| Compound | Symmetry | Functional | Result |
|---|---|---|---|
| orthorhombic molybdenum diphosphide | Cmc21 | DFT-r2SCAN | electron-phonon interaction constant λel-ph 0.18; percentage of the electron-phonon coupling constant λ from the three lowest branches 22 %; critical temperature for superconductivity 0.00 K; superconducting critical temperature Tc (anisotropic calculation) 0.00 K; γ (with electron-phonon mass enhancement) 1.4 mJ/(K² mol of formula units); Fermi-level density of states g(EF) summed over spin 0.17 per eV per atom |
| tetragonal AgCa2NRh | P4/mmm | DFT-r2SCAN | electron-phonon interaction constant λel-ph 0.18; percentage of the electron-phonon coupling constant λ from the three lowest branches 31 %; critical temperature for superconductivity 0.00 K; superconducting critical temperature Tc (anisotropic calculation) 0.00 K; γ (with electron-phonon mass enhancement) 5.4 mJ/(K² mol of formula units); Fermi-level density of states g(EF) summed over spin 0.39 per eV per atom |
| Al8C3N4 | R-3m | DFT-r2SCAN | electron-phonon interaction constant λel-ph 0.25; percentage of the electron-phonon coupling constant λ from the three lowest branches 12 %; critical temperature for superconductivity 0.00 K; superconducting critical temperature Tc (anisotropic calculation) 7.2 K; γ (with electron-phonon mass enhancement) 4.0 mJ/(K² mol of formula units); Fermi-level density of states g(EF) summed over spin 0.09 per eV per atom |
| orthorhombic Ca2CuIr2 | Immm | DFT-r2SCAN | electron-phonon interaction constant λel-ph 0.26; percentage of the electron-phonon coupling constant λ from the three lowest branches 27 %; critical temperature for superconductivity 0.00 K; superconducting critical temperature Tc (anisotropic calculation) 0.00 K; γ (with electron-phonon mass enhancement) 5.0 mJ/(K² mol of formula units); Fermi-level density of states g(EF) summed over spin 0.34 per eV per atom |
| trigonal OTi6 | P-31m | DFT-r2SCAN | electron-phonon interaction constant λel-ph 0.41; percentage of the electron-phonon coupling constant λ from the three lowest branches 32 %; critical temperature for superconductivity 0.44 K; superconducting critical temperature Tc (anisotropic calculation) 0.51 K; Tc (McMillan) 0.51 K; Allen–Dynes Tc 0.51 K |
| hexagonal AsBiHf4P2 | P-6m2 | PBEsol + SOC | electron-phonon interaction constant λel-ph 0.16; percentage of the electron-phonon coupling constant λ from the three lowest branches 20 %; critical temperature for superconductivity 0.00 K; superconducting critical temperature Tc (anisotropic calculation) 0.00 K; γ (with electron-phonon mass enhancement) 4.9 mJ/(K² mol of formula units); Fermi-level density of states g(EF) summed over spin 0.23 per eV per atom |
| tetragonal Au2Si2Y | I4/mmm | PBEsol + SOC | electron-phonon interaction constant λel-ph 0.38; percentage of the electron-phonon coupling constant λ from the three lowest branches 27 %; critical temperature for superconductivity 0.16 K; superconducting critical temperature Tc (anisotropic calculation) 0.19 K; Tc (McMillan) 0.20 K; Allen–Dynes Tc 0.20 K |
| tetragonal C4NbTi4 | I4/m | DFT-r2SCAN | electron-phonon interaction constant λel-ph 0.47; percentage of the electron-phonon coupling constant λ from the three lowest branches 31 %; critical temperature for superconductivity 1.7 K; superconducting critical temperature Tc (anisotropic calculation) 2.1 K; Tc (McMillan) 2.2 K; Allen–Dynes Tc 2.2 K |
| hexagonal BGe3Nb5 | P63/mcm | DFT-r2SCAN | electron-phonon interaction constant λel-ph 0.54; percentage of the electron-phonon coupling constant λ from the three lowest branches 7 %; critical temperature for superconductivity 2.4 K; superconducting critical temperature Tc (anisotropic calculation) 2.5 K; Tc (McMillan) 2.7 K; Allen–Dynes Tc 2.7 K |
| cubic BaGePt | P213 | DFT-r2SCAN | electron-phonon interaction constant λel-ph 0.19; percentage of the electron-phonon coupling constant λ from the three lowest branches 15 %; critical temperature for superconductivity 0.00 K; superconducting critical temperature Tc (anisotropic calculation) 0.00 K; γ (with electron-phonon mass enhancement) 1.7 mJ/(K² mol of formula units); Fermi-level density of states g(EF) summed over spin 0.21 per eV per atom |
| KCu4S3 | P4/mmm | DFT-r2SCAN | electron-phonon interaction constant λel-ph 0.27; percentage of the electron-phonon coupling constant λ from the three lowest branches 36 %; critical temperature for superconductivity 0.00 K; superconducting critical temperature Tc (anisotropic calculation) 0.00 K; γ (with electron-phonon mass enhancement) 10 mJ/(K² mol of formula units); Fermi-level density of states g(EF) summed over spin 0.42 per eV per atom |
| hexagonal LaPPd | P63/mmc | DFT-r2SCAN | electron-phonon interaction constant λel-ph 0.16; percentage of the electron-phonon coupling constant λ from the three lowest branches 15 %; critical temperature for superconductivity 0.00 K; superconducting critical temperature Tc (anisotropic calculation) 0.00 K; γ (with electron-phonon mass enhancement) 1.2 mJ/(K² mol of formula units); Fermi-level density of states g(EF) summed over spin 0.15 per eV per atom |
| Pt5SnP | P4/mmm | PBEsol + SOC | electron-phonon interaction constant λel-ph 0.44; percentage of the electron-phonon coupling constant λ from the three lowest branches 38 %; critical temperature for superconductivity 0.30 K; superconducting critical temperature Tc (anisotropic calculation) 0.31 K; Tc (McMillan) 0.37 K; Allen–Dynes Tc 0.37 K |
| rhombohedral AlCr3Nb2 | R-3m | DFT-r2SCAN | electron-phonon interaction constant λel-ph 0.31; percentage of the electron-phonon coupling constant λ from the three lowest branches 31 %; critical temperature for superconductivity 0.00 K; superconducting critical temperature Tc (anisotropic calculation) 0.00 K; γ (with electron-phonon mass enhancement) 10 mJ/(K² mol of formula units); Fermi-level density of states g(EF) summed over spin 0.54 per eV per atom |
| Zr2GeSiTe2 | P-4m2 | DFT-r2SCAN | electron-phonon interaction constant λel-ph 0.19; percentage of the electron-phonon coupling constant λ from the three lowest branches 16 %; critical temperature for superconductivity 0.00 K; superconducting critical temperature Tc (anisotropic calculation) 0.00 K; γ (with electron-phonon mass enhancement) 3.6 mJ/(K² mol of formula units); Fermi-level density of states g(EF) summed over spin 0.22 per eV per atom |
| tetragonal AuHfNi | I4mm | PBEsol + SOC | electron-phonon interaction constant λel-ph 0.22; percentage of the electron-phonon coupling constant λ from the three lowest branches 40 %; critical temperature for superconductivity 0.00 K; superconducting critical temperature Tc (anisotropic calculation) 0.00 K; γ (with electron-phonon mass enhancement) 3.3 mJ/(K² mol of formula units); Fermi-level density of states g(EF) summed over spin 0.38 per eV per atom |
| monoclinic N3Sc2Ti2 | C2/m | DFT-r2SCAN | electron-phonon interaction constant λel-ph 0.34; percentage of the electron-phonon coupling constant λ from the three lowest branches 19 %; critical temperature for superconductivity 0.16 K; superconducting critical temperature Tc (anisotropic calculation) 1.1 K; Tc (McMillan) 0.19 K; Allen–Dynes Tc 0.19 K |
| orthorhombic RhSmZn | Pnma | DFT-r2SCAN | electron-phonon interaction constant λel-ph 0.40; percentage of the electron-phonon coupling constant λ from the three lowest branches 19 %; critical temperature for superconductivity with the 4f electrons treated as nonmagnetic 0.20 K; superconducting critical temperature Tc in anisotropic theory with 4f magnetism ignored 0.21 K; McMillan superconducting critical temperature in the absence of 4f moments 0.23 K; superconducting transition temperature from the Allen–Dynes equation without 4f moments 0.24 K |
| Mg5PdAg4 | P4/mmm | DFT-r2SCAN | electron-phonon interaction constant λel-ph 0.24; percentage of the electron-phonon coupling constant λ from the three lowest branches 19 %; critical temperature for superconductivity 0.00 K; superconducting critical temperature Tc (anisotropic calculation) 0.00 K; γ (with electron-phonon mass enhancement) 8.6 mJ/(K² mol of formula units); Fermi-level density of states g(EF) summed over spin 0.29 per eV per atom |